Computed values

r²SCAN+rVV10 gives BaCa2Se3 (10-11) (P-3m1) (top layer a half layer of Se, then Ca, Se and Ba) a specific surface energy of 0.72 J/m^2.

r²SCAN+U predicts that Ni4O5Zn (Immm) (for T = 600 K) has a frequency below which phonons contribute 50% of κL of 70 1/cm and a frequency below which phonons contribute 90% of κL of 232 1/cm.